PBEsol+SOC predicts that intermetallic Fe3Pt in No. 123 has a magnetic moment per formula unit of 8.58 μB.
r²SCAN gives HfC2N4 in No. 60 a magnetic moment per formula unit of 0.00 μB.
r²SCAN predicts that Sr2AsCl in No. 14 has a magnetic moment per formula unit of 0.00 μB.
r²SCAN gives Ti6WZn5 in Cmmm a magnetic moment per formula unit of 0.00 μB.
r²SCAN gives intermetallic SrTiSn3 in No. 194 a magnetic moment per formula unit of 0.00 μB.
r2SCAN+rVV10 predicts that Sr3V2O8 in R-3m has a magnetic moment per formula unit of 0.00 μB.
r²SCAN predicts that Ca3Nb4O14 (calcium niobium oxide) in No. 166 (remark: the magnetic order is undecided) has a magnetic moment per formula unit of 2.00 μB.
r²SCAN predicts that CoMn2FeO8H2 in No. 6 has a magnetic moment per formula unit of 1.00 μB.
r²SCAN predicts that Fe5RhPd4 in P4/mmm has a magnetic moment per formula unit of 18.23 μB.
r²SCAN gives TiCl2F in No. 71 a magnetic moment per formula unit of 0.00 μB.
r2SCAN+rVV10 gives CsAgSe4 (cesium silver selenide) in No. 19 a magnetic moment per formula unit of 0.00 μB.
AM05 gives LaFe3O6 in P3m1 (remark: not the ground state) a magnetic moment per formula unit of 14.76 μB.
HSE06 predicts that Co5IrCu2Al6 in Pm (remark: another spin order may be lower) has a magnetic moment per formula unit of 8.69 μB.
r²SCAN predicts that Sr2VReS6 (strontium vanadium rhenium sulfide) in No. 225 has a magnetic moment per formula unit of 0.00 μB.
PBEsol predicts that Tl3SnF5 (thallium tin fluoride) in No. 79 has a magnetic moment per formula unit of 0.00 μB.
r²SCAN predicts that intermetallic Zr2NbGa in No. 123 has a magnetic moment per formula unit of 0.00 μB.
r²SCAN predicts that NaNb2O4 in Pmm2 has a magnetic moment per formula unit of 0.54 μB.
r²SCAN predicts that Li5CuO3 in Cmme has a magnetic moment per formula unit of 0.00 μB.
r2SCAN+rVV10 gives KTlCl2 (potassium thallium chloride) in No. 123 a magnetic moment per formula unit of 0.00 μB.
r²SCAN gives Nb3As (niobium arsenide) in No. 82 a magnetic moment per formula unit of 0.00 μB.
r2SCAN+rVV10 gives AlTlSiTe4 in No. 23 a magnetic moment per formula unit of 0.00 μB.
PBE+U gives Eu2FeGa8 in P4/mmm (remark: another spin order may be lower) a magnetic moment per formula unit of 13.00 μB.
vdW-DF-cx predicts that LiPb3O6 in R3 has a magnetic moment per formula unit of 0.00 μB.
PBE gives CrTaCN in No. 160 (remark: another spin order may be lower) a magnetic moment per formula unit of 2.00 μB.